DFT results

With HSE06 hybrid DFT, we obtain for a Cl atom occupying an O site in TeO glass (atomic ratio Te:O = 33.3:66.7) (remark: this method missed its lab check; a learned potential made the glass; only 2 of 6 sites gave a value) a std. dev. over sites, vertical level vs. VBM, -1 → 0 of 0.12 eV.

With HSE06 hybrid DFT, we obtain for zinc manganese sulfide (ZnMn₃S₄) (Pmn2₁) a computed minimum direct band gap of 3.50 eV.

Calculations on a N atom occupying an O lattice site in lithium scandium oxide (LiScO₂) (I4₁/amd) (at the chemical potential limit most favorable to the defect) with r2SCAN with HSE06 band edges yield a defect formation energy ΔH_D,q (q = +3, E_F = E_V) of -1.03 eV, a defect formation energy ΔH_D,q (q = +2, E_F = E_V) of -0.43 eV, a defect formation energy ΔH_D,q (q = +1, E_F = E_V) of 0.80 eV, a defect formation energy ΔH_D,q (q = 0, E_F = E_V) of 2.19 eV and a defect formation energy ΔH_D,q (q = -1, E_F = E_V) of 4.35 eV.

Calculations on scandium hafnium oxide (Sc₂HfO₅) (C2/c) with SevenNet-0 (machine-learned potential) yield a lowest optical-branch frequency at the BZ center (negative for an imaginary mode) of 101.1 cm⁻¹.